According to DFT-PBEsol, MgCu4O5 (space group P63mc, No. 186) has a magnetic moment per formula unit of 0.11 μB.

At the DFT-HSE06 level, TmCuW2O8 (space group P2/c) (remark: 4f moments left out) shows a net magnetic moment of 0.00 μB/formula unit.

According to DFT-r2SCAN, SmRuGe (space group Pnma, No. 62) (remark: 4f moments left out) has a magnetic moment per formula unit of 0.00 μB.

At the AM05 level, rock-salt EuTe (space group Fm-3m) shows a magnetic moment of 7.0 μB/formula unit.

At the DFT (LDA) level, CoNi (space group R-3m, No. 166) shows a net magnetic moment of 2.28 μB/formula unit.

According to r²SCAN+rVV10, KCd2AlTe4 (space group I-42m) has a total spin moment of 0.00 μB/formula unit.

According to DFT-r2SCAN, NiV2O6 (space group P-1) has a magnetic moment of 2.00 μB/formula unit.

According to DFT-r2SCAN, LiAlSi2O6 (space group Ibam, No. 72) has a magnetic moment per formula unit of 0.00 μB.

At the DFT-PBEsol level, Sc3Hf3MnTeSe (space group P-6) (remark: another spin order may be lower) shows a total magnetic moment of 0.65 μB/formula unit.

At the r²SCAN+U+rVV10 level, TiICl2 (space group Cmcm, No. 63) shows a M_tot per f.u. of 0.00 μ_B.

According to r²SCAN+rVV10, AgMgScS3 (space group Imm2) has a total magnetic moment of 0.00 μB per formula unit.

At the DFT-PBE level, Eu2CoGa6 (space group Fm-3m, No. 225) shows a magnetic moment per formula unit of 0.00 μB.

At the DFT-HSE06 level, Hf7Ge2O18 (space group P321, No. 150) shows a total magnetic moment of 0.00 μB per formula unit.

At the DFT (LDA) level, zinc-blende mercury telluride shows a net magnetic moment of 0.00 μB per formula unit.

At the DFT-PBE level, FeCu (space group P4/mmm, No. 123) shows a net magnetic moment of 2.68 μB/formula unit.

At the r²SCAN+U+rVV10 level, WICl3 (space group C2/c, No. 15) shows a net moment per formula unit of 0.00 μB.

At the mTASK level, NaTlFe2Te4 (space group C2) shows a net moment per formula unit of 0.00 μB.

According to DFT-r2SCAN, Ba2YCu4O8 (space group Cmmm) has a net magnetic moment of 0.00 μB per formula unit.

According to DFT (LDA), FePtSi2 (space group P4/mmm, No. 123) (remark: another spin order may be lower) has a net magnetic moment of 1.30 μB per formula unit.

At the WC level, Pt8Ni (space group I4/mmm, No. 139) shows a magnetic moment of 2.08 μB per formula unit.

At the optB88-vdW level, double perovskite LiLa2RuO6 (remark: other calculations of this phase find no net moment) shows a total magnetic moment per formula unit of 3.0 μB.

At the DFT-r2SCAN level, TlMnTaO4 (space group P4322, No. 95) shows a magnetic moment of 0.00 μB/formula unit.

According to r²SCAN+rVV10, TlInSe2 (thallium indium diselenide) (space group C2/m, No. 12) has a total spin moment of 0.00 μB per formula unit.

According to DFT-r2SCAN, Ti11Mo5N15 (space group I4mm, No. 107) has a magnetic moment of 0.00 μB/formula unit.